At the DFT-LDA level, rutile RuO2 shows a conventional cell volume of 60.66 Å³ and a number of atoms in the cell of 6.
According to DFT (r2SCAN), BaSrCrWO6 in F-43m has a conventional cell volume (40 atoms) of 496.4 Å³ and a volume per atom of 12.41 Å³.
According to DFT (r2SCAN), Na2RuPdAs2 in P4/nmm has a conventional cell volume of 235.0 Å³ and a number of formula units Z of 2.
According to vdW-DF-cx, GeSnSSe in Cm has a conventional cell volume of 378.6 Å³, a number of formula units Z of 4 and a volume per atom of 23.66 Å³.
According to HISS, ScHfC2 in P63/mmc has a conventional cell volume of 99.90 Å³ and a number of atoms in the cell of 8.
According to DFT (r2SCAN), tetragonal InZrY2 in P4/mmm, No. 123 has a conventional cell volume of 110.2 Å³ and a number of atoms in the cell of 4.
According to DFT (PBE), tetragonal ordered BaZr0.5Ti0.5O3 in P4/mmm, No. 123 has a conventional cell volume (10 atoms) of 140.9 Å³.
According to DFT (PBE), tetragonal WS3 in P4/nmm, No. 129 (remark: doubtful: it relaxed to a cell whose proportions differ from the given one's by over 8%) has a conventional cell volume of 260.5 Å³ and a number of atoms in the cell of 8.
According to r²SCAN+D3(BJ)-ATM, orthorhombic ordered In0.5Ga0.5BN2 in Amm2, No. 38 has a conventional cell volume (16 atoms) of 147.4 Å³.
At the revTPSS level, trigonal PbSb2O6 in P-31m, No. 162 shows a conventional cell volume of 133.0 Å³, a number of atoms in the cell of 9 and a volume per atom of 14.77 Å³.
At the DFT (PBEsol) level, trigonal Ga3Pt2 in P-3m1, No. 164 shows a conventional cell volume (Z = 1) of 81.37 Å³.
According to DFT (r2SCAN), La2CoRuO6 in P21/c has a conventional cell volume of 247.8 Å³ and a number of formula units Z of 2.
According to DFT-LDA, tetragonal GaIn2AsP2 in I-4m2, No. 119 has a conventional cell volume of 287.1 Å³ and a number of atoms in the cell of 12.
At the r²SCAN+rVV10 level, tetragonal Cu3HfZr2 in P4/mmm, No. 123 shows a conventional cell volume (6 atoms) of 101.3 Å³.
At the DFT (r2SCAN) level, orthorhombic PtTiZr in Imma, No. 74 shows a conventional cell volume (12 atoms) of 214.3 Å³ and a volume per atom of 17.86 Å³.
At the DFT (r2SCAN) level, tetragonal Al2CdZn2 in I4/mmm, No. 139 shows a conventional cell volume of 180.5 Å³ and a number of atoms in the cell of 10.
According to r²SCAN+D4, monoclinic C4O4N2SBr2 in C2/c, No. 15 has a conventional cell volume (52 atoms) of 865.8 Å³.
According to PET-OMat-S+D3(BJ) (machine-learned potential), monoclinic AuAgRb2Cs2P2 in C2, No. 5 has a conventional cell volume (16 atoms) of 514.5 Å³.
At the DFT (PBE) level, K2NiF4-type PbBa2O4 shows a conventional cell volume (Z = 2) of 256.4 Å³ and a volume per atom of 18.31 Å³.
According to DFT (PBE), Ta3B2As2 in P-6m2 has a conventional cell volume of 96.39 Å³, a number of formula units Z of 1 and a volume per atom of 13.77 Å³.
At the DFT (r2SCAN) level, HfZrAg2Ge4 in P4mm shows a conventional cell volume (8 atoms) of 143.1 Å³.
According to DFT-LDA, chalcopyrite ZnSiAs2 has a conventional cell volume of 333.9 Å³, a number of formula units Z of 4 and a volume per atom of 20.87 Å³.
According to hybrid DFT (HSE06), Mg2V2O7 in C2/m has a conventional cell volume (22 atoms) of 265.1 Å³.
At the r²SCAN+rVV10 level, hexagonal Be2Zr in P6/mmm, No. 191 shows a conventional cell volume of 40.77 Å³, a number of atoms in the cell of 3 and a volume per atom of 13.59 Å³.
According to DFT (r2SCAN), tetragonal NbZrN in P4/nmm, No. 129 has a conventional cell volume of 86.76 Å³, a number of formula units Z of 2 and a volume per atom of 14.46 Å³.
At the BKS (force field) level, quartz (SiO2) in P3121, No. 152 shows a conventional cell volume (9 atoms) of 114.5 Å³.
According to DFT (r2SCAN), hexagonal Zn6Ca2Si3 in P-62m, No. 189 has a conventional cell volume of 197.6 Å³ and a number of atoms in the cell of 11.
According to DFT (PBE), monoclinic Pd3PtSiGe3 in Pm, No. 6 has a conventional cell volume (8 atoms) of 130.3 Å³.
According to DFT (PBEsol), HfZn2Al in P4/mmm has a conventional cell volume (4 atoms) of 63.48 Å³.
According to DFT (r2SCAN), rhombohedral SnCa2PF3 in R-3m, No. 166 has a conventional cell volume (hexagonal axes) of 736.3 Å³, a number of atoms in the cell of 42 and a volume per atom of 17.53 Å³.
At the DFT (PBEsol) level, monoclinic Li2SiTe3 in Cc, No. 9 shows a conventional cell volume of 687.6 Å³ and a number of formula units Z of 4.
At the DFT (PBE) level, tetragonal ordered Ta0.5Nb0.5P in P4/mmm, No. 123 shows a conventional cell volume (4 atoms) of 65.06 Å³ and a volume per atom of 16.27 Å³.